| Formula | Space group | Case | Method | Remark | Result |
|---|---|---|---|---|---|
| SmP5O14 | No. 14 | - | r2SCAN meta-GGA | - | hole effective mass at 5° from the c axis 20 m₀; m*_h,b 21 m₀ |
| Cu2SnSiSe4 | No. 152 | - | r²SCANh | without LO-TO splitting | top zone-centre optical mode 426 cm⁻¹ |
| Ba3AlSb3 | No. 64 | hole carriers | HSE06 + SOC | - | maximum PF/τ at 300 K with a Seebeck coefficient of at least 100 μV/K in magnitude 7.8 ×10¹⁰ W/(m K² s) |
| Ir3PtSn4(010) surface | No. 53 | - | the study of adsorption in BEEF-vdW (on RPBE's structures) | - | standard deviation of the hydrogen adsorption energy over the BEEF-vdW ensemble 0.09 eV |
| Ba2ZrTe2Se2 | Pbam | - | r²SCAN+rVV10 | - | cell volume per atom 34 Å³/atom |
| NdBO3(101) covered by ZnO(10-10) | - | - | r²SCAN+rVV10 | - | ideal work of separation (W_sep) 1.21 J m-2; shortest nearest-neighbor distance across the interface 1.96 angstrom; interface dipole potential step ΔV 0.619 eV |
| MoRhPd2 | No. 99 | - | r2SCAN meta-GGA | - | B_0 219 GPa |
| SrCr3Ga5 | No. 129 | - | r2SCAN meta-GGA | the magnetic order is undecided | largest site-resolved magnetic moment 3.18 μ_B; μ_0M 0.00 T; absolute value of the spin polarization at E_F 0.00 % |
| MnVI6 | C2/m | - | r²SCAN+U+rVV10 | - | density of states at the Fermi level with spin-orbit coupling 0.69 per eV per atom |
| Sr2ZnAs2 | No. 36 | conduction-band electrons | r²SCAN + SOC | The undoped crystal's own electrons and holes change the coefficient by 10 μV/K or more up to 10¹⁸ per cm³ at 900 K, and the second set's often at heavier doping and lower temperature too. Those values hang on the gap, and on giving electrons and holes the same relaxation time. r2SCAN usually makes a gap too narrow. HSE06 gives these bands a gap of 1.12 eV | S (600 K, doping 1e+18 cm⁻³) -376 μV/K; S (600 K, doping 1e+19 cm⁻³) -202 μV/K; S (600 K, doping 1e+20 cm⁻³) -110 μV/K |
| CoPd6Cu | No. 123 | - | r2SCAN meta-GGA | - | calculated band gap 0.0 eV |
| BaSr3Te4 | No. 221 | - | r²SCAN+rVV10 | - | zz component of the Ba electric-field-gradient tensor in its principal axis system 0.00 ×10²¹ V/m²; zz component of the Sr electric-field-gradient tensor in its principal axis system 0.072 ×10²¹ V/m²; EFG asymmetry (Sr) 0.00; magnitude of the Sr quadrupole coupling constant 0.531 MHz; Sr NQR frequency ν_NQR (highest line) 0.089 MHz |
| WPt3Cu2(101) surface | No. 123 | 5.4 Å thick | DFT-LDA | - | density of states within about 0.2 eV of the Fermi energy 0.748 states/eV per atom |
| ZnHf(SO4)3 | No. 161 | - | r2SCAN meta-GGA | - | avg. Bader vol. (Zn) 8.3 Å3; avg. Bader vol. (Hf) 10.0 Å3; avg. Bader vol. (S) 3.5 Å3; avg. Bader vol. (O) 16.2 Å3 |
| Bi3Rh3O11 | No. 201 | - | DFT (PBEsol) | - | ΔH_f -1.1 eV/atom |
| Mo2W2PdPt7 | Pmm2 | - | EAM (force field) | - | cell volume per atom 16 Å³/atom |